We ran r²SCAN on LaGd3S6 (space group P21/m) and found that its cell volume per atom is 24.7 Å³/atom.
We ran r2SCAN+rVV10 on Pb(001)/ZrO2-terminated BaZrO3(001) and found that its interlayer distance at the interface is 2.81 angstrom.
We ran GGA-PBEsol on ordered PbSn0.5Si0.5As2 (space group I-4) and found that its cell volume per atom is 26.3 Å³/atom.
When BaAl2Te4 (space group P4/nbm) is calculated with r2SCAN + spin-orbit coupling, the undoped electrical conductivity over relaxation time along the a axis at 900 K is 0.00010 ×10¹⁸ per Ω m s and the c-axis electrical conductivity per relaxation time σ/τ of the undoped material at 900 K is 0.00013 ×10¹⁸ per Ω m s.
When the RuNi4Al5(101) surface (space group P4/m) (10.7 Å film) is calculated with LDA (remark: doubtful: it includes the strain energy of another functional's geometry), the surface energy σ is 2.50 J/m2.
We ran r2SCAN+U on Ca2TaVO6 (space group P-1) and found that its elastic stiffness C24 is 15.5 GPa, its elastic stiffness C25 is -10.3 GPa, its elastic stiffness C26 is 0.7 GPa, its elastic stiffness C34 is 6.6 GPa, its elastic stiffness C35 is -3.5 GPa and its elastic stiffness C36 is -18.1 GPa.
When AcAgMo2O8 (space group P-3m1) is calculated with r²SCAN, the energy above the convex hull is 80 meV atom⁻¹, the energy of cohesion is 5.62 eV/atom, the ρ is 4.88 g/cm3 and the E_form (SOC) is -2.253 eV/atom.
We ran GGA-PBEsol on rock-salt strontium sulfide and found that its static dielectric constant κ is 11.5. In experiments on it, the static permittivity is 9.4.
We ran HSE on SrPa4O10 (space group I4/mmm) and found that its calculated single-spin-channel band gap is 4.04 eV.
When a B substitutional on Sn (B_Sn) in Sr2Sn (space group Pnma) (in the growth that favours it most) is calculated with r2SCAN with HSE06 band edges, the formation energy in the +1 charge state with the Fermi level at the valence band maximum is 2.73 eV, the formation energy in the 0 charge state with the Fermi level at the valence band maximum is 2.39 eV and the formation energy in the -1 charge state with the Fermi level at the valence band maximum is 2.89 eV.
When Sr3LaMn2W2O12 (space group P1) is calculated with r2SCAN+U, the elastic stiffness C11 is 225 GPa, the elastic stiffness C12 is 104 GPa, the elastic stiffness C13 is 113 GPa, the elastic stiffness C22 is 198 GPa, the elastic stiffness C23 is 101 GPa and the elastic stiffness C33 is 224 GPa.
When Mg2CdN2 (space group C2/m) (on the lattice of Mg2ZnN2) is calculated with TASK, the calculated band gap is 1.78 eV.
When CaRhP (space group I41md) is calculated with r²SCAN, the average atomic basin volume of calcium from Bader analysis is 13.0 Å³, the average atomic basin volume of rhodium from Bader analysis is 22.5 Å³ and the average atomic basin volume of phosphorus from Bader analysis is 21.6 Å³.
When CoNb4C2S4 (space group P2/m) is calculated with r²SCAN, the plasma frequency ωp is 1.96 eV, the root-mean-square Fermi velocity is 2.86 ×10⁵ m/s, the bulk resistivity × electron mean free path is 40.8 ×10⁻¹⁶ Ω m², the ħω_p,min is 1.07 eV, the maximum plasma energy ħω_p is 2.39 eV and the product of bulk resistivity and mean free path (ρ0λ) along the optimal axis is 28.2 ×10⁻¹⁶ Ω m².
We ran r²SCAN on ZnAuF3 (space group Pca21) and found that its ρ is 7.94 g/cm3, its formation energy with respect to competing phases is 56 meV atom⁻¹ and its energy of cohesion is 3.33 eV/atom.
When Fe3Rh (space group P4/mmm) is calculated with r²SCAN, the local magnetic moment on Rh is 0.97 Bohr magnetons.
When conduction-band electrons in tricalcium aluminate (Ca3Al2O6) (space group I4/mmm) is calculated with r2SCAN + spin-orbit coupling, the S at carrier concentration 1e+18 cm⁻³ and T = 900 K is -687 uV/K, the S at carrier concentration 1e+19 cm⁻³ and T = 900 K is -489 uV/K, the S at carrier concentration 1e+20 cm⁻³ and T = 900 K is -295 uV/K and the S at carrier concentration 1e+21 cm⁻³ and T = 900 K is -116 uV/K.
When CaLaFeSbO6 (space group P1) is calculated with r2SCAN+U, the B0 is 147 GPa.
When Cu3Mg(OH)6Cl2 (space group R-3m) is calculated with r²SCAN, the enthalpy of formation is -1.20 eV/atom.
When Rb4PuF10 (space group C2/m) is calculated with r2SCAN+U, the 2p orbital population per F atom (occupied states) is 5.5 and the fluorine 2p band centre (filled states only, valence band top at zero) is -1.37 eV.
When Cu4HfTe4 (space group I-42m) is calculated with r2SCAN and r2SCAN+rVV10, the highest polar LO phonon frequency is 221 1/cm.
When Sc3SiC3 (space group Cmcm) is calculated with r²SCAN, the elastic stiffness C44 is 88.2 GPa, the elastic stiffness C55 is 80.5 GPa and the elastic stiffness C66 is 99.4 GPa.
We ran GGA-PBEsol on MgS (space group P63mc) and found that its lowest Γ-point phonon frequency excluding acoustic modes (imaginary reported as negative) is 42.88 1/cm, its ⟨ε∞⟩ is 4.118, its zero-frequency electronic refractive index (directional average) is 2.029 and its birefringence n∥ − n⊥ relative to the optic axis is 0.009. Measurements on MgS (B1, Fm-3m) find a refractive index of 2.271 (at 589 nm). Measurements on MgS (rock-salt, Fm-3m) find an electronic permittivity of 5.11.
When SrCuO2 (space group Cmcm) (at 600 K) is calculated with r²SCAN, the a-axis lattice thermal conductivity is 2.4 W/mK, the lattice thermal conductivity along the b axis is 3.3 W/mK and the κ_lat (c axis) is 5.5 W/mK.